DFT (r2SCAN) predicts that LaNiC2 in Amm2 has a shear modulus of 82.6 GPa, a Young's modulus of 207 GPa, a Poisson ratio of 0.25, a density of 6.61 g/cm³, a hydrostatic bulk modulus of 137 GPa and a universal anisotropy index of 0.27.

DFT (r2SCAN) gives Al3 V13 in Amm2, orthorhombic a shear modulus of 74.4 GPa, a Young's modulus of 190 GPa, a Poisson ratio of 0.28, a density of 5.50 g/cm³, a hydrostatic bulk modulus of 143 GPa and a universal anisotropy index of 0.25.

DFT (r2SCAN) predicts that Ni23B6 in Fm-3m has a shear modulus of 96.8 GPa, a Young's modulus of 256 GPa, a Poisson ratio of 0.32, a density of 8.51 g/cm³, a hydrostatic bulk modulus of 239 GPa and a universal anisotropy index of 0.03.

DFT (r2SCAN) predicts that Au1 Co1 Ti4 in P4/mmm, tetragonal has a shear modulus of 68.7 GPa, a Young's modulus of 178 GPa, a Poisson ratio of 0.29, a density of 7.90 g/cm³, a hydrostatic bulk modulus of 144 GPa and a universal anisotropy index of 0.67.

DFT (r2SCAN) predicts that Ba3 O9 Ti2 Zr1 in P-3m1, trigonal has a shear modulus of 111 GPa, a Young's modulus of 274 GPa, a Poisson ratio of 0.24, a density of 6.14 g/cm³, a hydrostatic bulk modulus of 174 GPa and a universal anisotropy index of 0.01.

DFT (r2SCAN) predicts that Ge2 La3 Zn4 in C2/m, monoclinic has a shear modulus of 40.4 GPa, a Young's modulus of 101 GPa, a Poisson ratio of 0.25, a density of 6.54 g/cm³, a hydrostatic bulk modulus of 67.0 GPa and a universal anisotropy index of 0.90.

DFT (r2SCAN) predicts that Ga1 Ir1 Ni1 Ta1 in I-4m2, tetragonal has a shear modulus of 77.1 GPa, a Young's modulus of 209 GPa, a Poisson ratio of 0.35, a density of 14.6 g/cm³, a hydrostatic bulk modulus of 234 GPa and a universal anisotropy index of 0.65.

DFT (r2SCAN) predicts that Al2 Pt9 V1 in P4/mmm, tetragonal has a shear modulus of 100 GPa, a Young's modulus of 265 GPa, a Poisson ratio of 0.32, a density of 17.5 g/cm³, a hydrostatic bulk modulus of 251 GPa and a universal anisotropy index of 0.19.

DFT (r2SCAN) gives B1 I1 N2 Sr2 in P21/m, monoclinic a shear modulus of 15 GPa and a Young's modulus of 40 GPa.

DFT (r2SCAN) gives Mg2 Pt1 Rh1 in Fm-3m, cubic a shear modulus of 68.8 GPa, a Young's modulus of 176 GPa, a Poisson ratio of 0.28, a density of 9.61 g/cm³, a hydrostatic bulk modulus of 135 GPa and a universal anisotropy index of 0.41.

r2SCAN+rVV10 gives La1 S1 Se2 in Cmcm, orthorhombic a shear modulus of 30.4 GPa, a Young's modulus of 76.9 GPa, a Poisson ratio of 0.26, a density of 5.65 g/cm³, a hydrostatic bulk modulus of 47.2 GPa and a universal anisotropy index of 2.5.

r2SCAN+U+rVV10 gives Cu5 O6 in C2/m, monoclinic a shear modulus of 27 GPa and a Young's modulus of 75 GPa.

DFT (r2SCAN) gives Al2 O3 in R-3, rhombohedral a shear modulus of 129 GPa and a Young's modulus of 329 GPa. Measurements on Al2 O3 (phase not stated) find a Young's modulus of 400 GPa (fiber). Measurements on Al2 O3 (α, R-3c) find a shear modulus of 150 GPa (long fibre, about 10 um diameter).

DFT (r2SCAN) gives Al12 Ir1 Y4 in Im-3m, cubic a shear modulus of 71.4 GPa, a Young's modulus of 170 GPa, a Poisson ratio of 0.19, a density of 4.54 g/cm³, a hydrostatic bulk modulus of 92.2 GPa and a universal anisotropy index of 0.01.

DFT (r2SCAN) predicts that Al1 Au1 Pd1 Pt1 in P4mm, tetragonal has a shear modulus of 51.6 GPa, a Young's modulus of 141 GPa, a Poisson ratio of 0.37, a density of 14.3 g/cm³, a hydrostatic bulk modulus of 181 GPa and a universal anisotropy index of 0.24.

DFT (r2SCAN) predicts that Si2 V2 W1 in P4/mbm, tetragonal has a shear modulus of 126 GPa, a Young's modulus of 319 GPa, a Poisson ratio of 0.26, a density of 8.50 g/cm³, a hydrostatic bulk modulus of 220 GPa and a universal anisotropy index of 0.15.